RbAgC2 [P42/mmc] by HSE06 => ρ_calc 3.179 g/cm3, average nearest-neighbour interatomic distance 1.971 Å, length of lattice vector a 5.274 Å, average Rb-site bond length (8 nearest neighbors) 3.392 Å
K2B6H6 [Fm-3m], electron transport by HSE06 with spin–orbit coupling => maximum power factor per unit relaxation time (PF/τ) at room temperature 17 ×10¹⁰ W/(m K² s), maximum power factor per unit relaxation time (PF/τ) at 600 K 53 ×10¹⁰ W/(m K² s), maximum power factor per unit relaxation time (PF/τ) at 900 K 82 ×10¹⁰ W/(m K² s)
cubic scandium monoselenide (100)/orthorhombic TaVO5(100) junction by r²SCAN+rVV10 (remark: this method failed a lab check: work of separation) => work of separation W_sep 0.723 J/m²
CS2 [P-3m1] by LDA => theoretical Eg 0.0 eV